According to GGA-PBE, Ba3ZrTi2O9 [Cmm2, #35] has a unit cell volume of 418.5 Å³ and a number of atoms in the cell of 30.

According to r²SCAN+SOC, Rb2GeF2Cl4 [C2/m, #12] has a unit cell volume (18 atoms) of 457.6 Å³.

According to r²SCAN+rVV10, SrCaPt [F-43m, #216] has a unit cell volume of 360.1 Å³ and a number of formula units Z of 4.

According to AM05, TaNiAs [P63/mmc, #194] has a unit cell volume (Z = 2) of 85.13 Å³.

At the GGA-PBEsol level, Nb6PtPd [P4/mmm] shows a unit cell volume (8 atoms) of 134.3 Å³.

According to EAM (force field), Co4Ni3 [I4/mmm, #139] has a unit cell volume (Z = 2) of 154.6 Å³.

According to r²SCAN, Gd2Te5 [Cmcm, #63] has a unit cell volume of 857.4 Å³ and a number of atoms in the cell of 28.

According to PET-OMat-S (machine-learned potential), LaBi2O4Cl [P4/mmm, #123] has a unit cell volume of 147.1 Å³ and a number of atoms in the cell of 8.

At the EAM (force field) level, TaW2Mo4 [Cm, #8] shows a unit cell volume (14 atoms) of 224.7 Å³.

At the r²SCAN+rVV10 level, LaRuF7 [P21/c] shows a unit cell volume of 960.5 Å³ and a number of formula units Z of 8.

According to MACE-MPA-0 (machine-learned potential), TiNiGeSi [Pmn21, #31] has a unit cell volume of 109.6 Å³ and a number of atoms in the cell of 8.

At the GGA-PBE level, bcc Fe [Im-3m] shows a unit cell volume (2 atoms) of 22.89 Å³ and a volume per atom of 11.45 Å³.

At the PBE0 level, K2Ga4O7 [P-31m] shows a unit cell volume (13 atoms) of 155.0 Å³.

At the r²SCAN level, Ca3Au4Zn2Sn2 [P-3m1, #164] shows a unit cell volume of 255.6 Å³, a number of formula units Z of 1 and a volume per atom of 23.24 Å³.

According to GGA-PBEsol, Mn2AlB2 MAB phase has a unit cell volume (Z = 2) of 88.36 Å³.

At the r²SCAN level, SrMg4Ga2 [Cmmm, #65] shows a unit cell volume (14 atoms) of 332.4 Å³.